Mg4RhPd (P4/mmm) | r2SCAN | E$_{hull}$ 8 meV atom⁻¹ | atomization energy per atom 3.20 eV atom⁻¹ | density of states at the Fermi energy 0.32 per eV per atom | Sommerfeld parameter γ from the bare DOS at E$_F$ 4.50 mJ/(mol K²) | density ρ 4.89 g/cm3
monoclinic hafnium titanium palladium arsenide (Hf$_2$TiPd$_4$As$_4$) (Pm) | r2SCAN | E$_{hull}$ 27 meV atom⁻¹ | atomization energy per atom 4.91 eV atom⁻¹ | density of states at the Fermi energy 0.12 per eV per atom | Sommerfeld parameter γ from the bare DOS at E$_F$ 3.1 mJ/(mol K²) | density ρ 9.70 g/cm3 | ΔH$_f$ (incl. SOC) -0.793 eV atom⁻¹
orthorhombic calcium platinum germanide (CaPtGe) (Imm2) | r2SCAN | E$_{hull}$ 0.0 meV atom⁻¹ | atomization energy per atom 4.86 eV atom⁻¹ | density of states at the Fermi energy 0.33 per eV per atom | Sommerfeld parameter γ from the bare DOS at E$_F$ 2.34 mJ/(mol K²) | density ρ 8.61 g/cm3 | ΔH$_f$ (incl. SOC) -0.956 eV atom⁻¹
rhombohedral La$_8$C$_3$NCl$_4$ (R-3m) | r2SCAN | E$_{hull}$ 1 meV atom⁻¹ | atomization energy per atom 5.44 eV atom⁻¹ | density of states at the Fermi energy 0.39 per eV per atom | Sommerfeld parameter γ from the bare DOS at E$_F$ 14.9 mJ/(mol K²) | density ρ 5.82 g/cm3
ZrTiSbP (P-6m2) | r2SCAN | E$_{hull}$ 11 meV atom⁻¹ | atomization energy per atom 5.22 eV atom⁻¹ | density of states at the Fermi energy 0.30 per eV per atom | Sommerfeld parameter γ from the bare DOS at E$_F$ 2.84 mJ/(mol K²) | density ρ 6.17 g/cm3 | ΔH$_f$ (incl. SOC) -1.142 eV atom⁻¹
rhombohedral AuSb$_2$Te (R-3m) | r2SCAN+rVV10 | E$_{hull}$ 60 meV atom⁻¹ | atomization energy per atom 3.01 eV atom⁻¹ | density of states at the Fermi energy 0.50 per eV per atom | Sommerfeld parameter γ from the bare DOS at E$_F$ 4.76 mJ/(mol K²) | density ρ 8.99 g/cm3 | ΔH$_f$ (incl. SOC) -0.040 eV atom⁻¹
cubic Mg-Rh-Pd-Sn compound MgRhPdSn (F-43m) | r2SCAN | E$_{hull}$ 45 meV atom⁻¹ | atomization energy per atom 4.25 eV atom⁻¹ | density of states at the Fermi energy 0.55 per eV per atom | Sommerfeld parameter γ from the bare DOS at E$_F$ 5.16 mJ/(mol K²) | density ρ 9.08 g/cm3 | ΔH$_f$ (incl. SOC) -0.617 eV atom⁻¹
orthorhombic Sc-Co-Al compound ScCoAl$_2$ (Pnma) | r2SCAN | E$_{hull}$ 15 meV atom⁻¹ | atomization energy per atom 4.51 eV atom⁻¹ | density of states at the Fermi energy 0.32 per eV per atom | Sommerfeld parameter γ from the bare DOS at E$_F$ 3.00 mJ/(mol K²) | density ρ 4.20 g/cm3
rhombohedral Mg-Pd-Ag-Au compound Mg$_4$Pd$_2$AgAu (R-3m) | r2SCAN | E$_{hull}$ 12 meV atom⁻¹ | atomization energy per atom 3.23 eV atom⁻¹ | density of states at the Fermi energy 0.33 per eV per atom | Sommerfeld parameter γ from the bare DOS at E$_F$ 6.24 mJ/(mol K²) | density ρ 7.65 g/cm3 | ΔH$_f$ (incl. SOC) -0.565 eV atom⁻¹
tetragonal Ba-Mg-Cu-Sn compound Ba$_2$MgCu$_3$Sn$_4$ (P-4m2) | r2SCAN | E$_{hull}$ 69 meV atom⁻¹ | atomization energy per atom 3.44 eV atom⁻¹ | density of states at the Fermi energy 0.43 per eV per atom | Sommerfeld parameter γ from the bare DOS at E$_F$ 10.2 mJ/(mol K²) | density ρ 6.48 g/cm3 | ΔH$_f$ (incl. SOC) -0.390 eV atom⁻¹
orthorhombic La-Mg-Cu compound LaMgCu (Pmma) | r2SCAN | E$_{hull}$ 17 meV atom⁻¹ | atomization energy per atom 3.33 eV atom⁻¹ | density of states at the Fermi energy 0.90 per eV per atom | Sommerfeld parameter γ from the bare DOS at E$_F$ 6.39 mJ/(mol K²) | density ρ 5.19 g/cm3
rhombohedral manganese nickel arsenide (Mn$_2$Ni$_3$As) (R-3m) | r2SCAN | E$_{hull}$ 15 meV atom⁻¹ | atomization energy per atom 4.19 eV atom⁻¹ | density of states at the Fermi energy 0.33 per eV per atom | Sommerfeld parameter γ from the bare DOS at E$_F$ 4.68 mJ/(mol K²) | density ρ 7.90 g/cm3
TlAg3Br2Cl6 (C2/m) | r2SCAN+rVV10 | E$_{hull}$ 19 meV atom⁻¹ | atomization energy per atom 2.53 eV atom⁻¹ | density of states at the Fermi energy 0.15 per eV per atom | Sommerfeld parameter γ from the bare DOS at E$_F$ 4.2 mJ/(mol K²) | density ρ 5.05 g/cm3 | ΔH$_f$ (incl. SOC) -0.634 eV atom⁻¹
Hf2CoNi (Fm-3m) | r2SCAN | E$_{hull}$ 83 meV atom⁻¹ | atomization energy per atom 5.90 eV atom⁻¹ | density of states at the Fermi energy 0.70 per eV per atom | Sommerfeld parameter γ from the bare DOS at E$_F$ 6.60 mJ/(mol K²) | density ρ 12.44 g/cm3 | ΔH$_f$ (incl. SOC) -0.383 eV atom⁻¹
orthorhombic titanium iron silicide (TiFe$_6$Si$_5$) (Immm) | r2SCAN | E$_{hull}$ 0.0 meV atom⁻¹ | atomization energy per atom 5.04 eV atom⁻¹ | density of states at the Fermi energy 0.04 per eV per atom | Sommerfeld parameter γ from the bare DOS at E$_F$ 1.1 mJ/(mol K²) | density ρ 6.90 g/cm3
hexagonal Mg-Pd-Au compound MgPdAu$_6$ (P-6m2) | r2SCAN | E$_{hull}$ 31 meV atom⁻¹ | atomization energy per atom 3.53 eV atom⁻¹ | density of states at the Fermi energy 0.36 per eV per atom | Sommerfeld parameter γ from the bare DOS at E$_F$ 6.72 mJ/(mol K²) | density ρ 15.96 g/cm3 | ΔH$_f$ (incl. SOC) -0.243 eV atom⁻¹
orthorhombic V-Al compound V$_5$Al (Cmmm) | r2SCAN | E$_{hull}$ 32 meV atom⁻¹ | atomization energy per atom 4.65 eV atom⁻¹ | density of states at the Fermi energy 0.79 per eV per atom | Sommerfeld parameter γ from the bare DOS at E$_F$ 11.16 mJ/(mol K²) | density ρ 5.59 g/cm3
Tb2Mg3Ni2 (Cmmm) | r2SCAN | E$_{hull}$ 0.0 meV atom⁻¹ | density of states at the Fermi energy 0.63 per eV per atom | Sommerfeld parameter γ from the bare DOS at E$_F$ 10.36 mJ/(mol K²) | density ρ 5.62 g/cm3
orthorhombic Mn-Ru-Ga compound Mn$_3$Ru$_4$Ga (Pmmm) | r2SCAN | E$_{hull}$ 26 meV atom⁻¹ | atomization energy per atom 4.92 eV atom⁻¹ | density of states at the Fermi energy 0.57 per eV per atom | Sommerfeld parameter γ from the bare DOS at E$_F$ 10.72 mJ/(mol K²) | density ρ 9.91 g/cm3
monoclinic manganese nitride (Mn$_6$N) (C2/m) | r2SCAN | E$_{hull}$ 6 meV atom⁻¹ | atomization energy per atom 3.67 eV atom⁻¹ | density of states at the Fermi energy 0.61 per eV per atom | Sommerfeld parameter γ from the bare DOS at E$_F$ 10.08 mJ/(mol K²) | density ρ 6.19 g/cm3
tetragonal Hf-Nb-Zn compound Hf$_3$NbZn$_{12}$ (P4/mmm) | r2SCAN | E$_{hull}$ 21 meV atom⁻¹ | atomization energy per atom 2.91 eV atom⁻¹ | density of states at the Fermi energy 0.53 per eV per atom | Sommerfeld parameter γ from the bare DOS at E$_F$ 20.0 mJ/(mol K²) | density ρ 9.35 g/cm3 | ΔH$_f$ (incl. SOC) -0.211 eV atom⁻¹
Ba3CaSn2O9 (P-3m1) | r2SCAN | E$_{hull}$ 115 meV atom⁻¹ | atomization energy per atom 5.06 eV atom⁻¹ | density of states at the Fermi energy 0.44 per eV per atom | Sommerfeld parameter γ from the bare DOS at E$_F$ 15.8 mJ/(mol K²) | density ρ 6.07 g/cm3 | ΔH$_f$ (incl. SOC) -2.371 eV atom⁻¹
cubic europium telluride (EuTe) (Pm-3m) | r2SCAN+rVV10 | E$_{hull}$ 254 meV atom⁻¹ | atomization energy per atom 4.17 eV atom⁻¹ | density of states at the Fermi energy 0.23 per eV per atom | Sommerfeld parameter γ from the bare DOS at E$_F$ 1.06 mJ/(mol K²) | density ρ 7.43 g/cm3 | ΔH$_f$ (incl. SOC) -1.708 eV atom⁻¹; vs measured: EuTe (phase not stated): density = 6.48 g/cm³ (298 K, cubic crystals); EuTe (rock-salt, Fm-3m): formation enthalpy = -389.9 kJ/mol (298 K)
rhombohedral Zn-Ga compound Zn$_3$Ga$_4$ (R-3) | r2SCAN | E$_{hull}$ 151 meV atom⁻¹ | atomization energy per atom 2.10 eV atom⁻¹ | density of states at the Fermi energy 0.35 per eV per atom | Sommerfeld parameter γ from the bare DOS at E$_F$ 5.81 mJ/(mol K²) | density ρ 6.72 g/cm3
monoclinic Zn-In-Bi compound ZnIn$_6$Bi (C2/m) | r2SCAN | E$_{hull}$ 86 meV atom⁻¹ | atomization energy per atom 2.21 eV atom⁻¹ | density of states at the Fermi energy 0.44 per eV per atom | Sommerfeld parameter γ from the bare DOS at E$_F$ 8.24 mJ/(mol K²) | density ρ 7.65 g/cm3 | ΔH$_f$ (incl. SOC) 0.058 eV atom⁻¹
MgCu6Si2 (P4/mmm) | r2SCAN | E$_{hull}$ 107 meV atom⁻¹ | atomization energy per atom 3.85 eV atom⁻¹ | density of states at the Fermi energy 0.29 per eV per atom | Sommerfeld parameter γ from the bare DOS at E$_F$ 6.03 mJ/(mol K²) | density ρ 6.34 g/cm3
CaY2HfP4 (P2/m) | r2SCAN | E$_{hull}$ 62 meV atom⁻¹ | atomization energy per atom 5.38 eV atom⁻¹ | density of states at the Fermi energy 0.11 per eV per atom | Sommerfeld parameter γ from the bare DOS at E$_F$ 2.16 mJ/(mol K²) | density ρ 4.97 g/cm3 | ΔH$_f$ (incl. SOC) -1.601 eV atom⁻¹
rhombohedral Sr-Rh-Cu compound SrRh$_2$Cu (R3m) | r2SCAN | E$_{hull}$ 57 meV atom⁻¹ | atomization energy per atom 4.30 eV atom⁻¹ | density of states at the Fermi energy 0.74 per eV per atom | Sommerfeld parameter γ from the bare DOS at E$_F$ 7.00 mJ/(mol K²) | density ρ 7.03 g/cm3
RhCuZn3 (Cmcm) | r2SCAN | E$_{hull}$ 62 meV atom⁻¹ | atomization energy per atom 3.01 eV atom⁻¹ | density of states at the Fermi energy 0.25 per eV per atom | Sommerfeld parameter γ from the bare DOS at E$_F$ 3.00 mJ/(mol K²) | density ρ 9.13 g/cm3
cubic Zr-Pd-Al compound Zr$_6$Pd$_7$Al$_{16}$ (Fm-3m) | r2SCAN | E$_{hull}$ 0.0 meV atom⁻¹ | atomization energy per atom 4.95 eV atom⁻¹ | density of states at the Fermi energy 0.26 per eV per atom | Sommerfeld parameter γ from the bare DOS at E$_F$ 17.7 mJ/(mol K²) | density ρ 6.05 g/cm3
orthorhombic CuAsTe (Pnma) | r2SCAN | E$_{hull}$ 0.0 meV atom⁻¹ | atomization energy per atom 3.08 eV atom⁻¹ | density of states at the Fermi energy 0.18 per eV per atom | Sommerfeld parameter γ from the bare DOS at E$_F$ 1.26 mJ/(mol K²) | density ρ 5.96 g/cm3 | ΔH$_f$ (incl. SOC) -0.062 eV atom⁻¹
Rb3Na4Au4 (Immm) | r2SCAN | E$_{hull}$ 28 meV atom⁻¹ | atomization energy per atom 2.09 eV atom⁻¹ | density of states at the Fermi energy 0.35 per eV per atom | Sommerfeld parameter γ from the bare DOS at E$_F$ 9.0 mJ/(mol K²) | density ρ 5.47 g/cm3 | ΔH$_f$ (incl. SOC) -0.226 eV atom⁻¹